Formula & Space group & Method & V/N [Å3/atom] \\
\hline
MnZn2 & P6/mmm, No. 191 & r2SCAN & 14.3 \\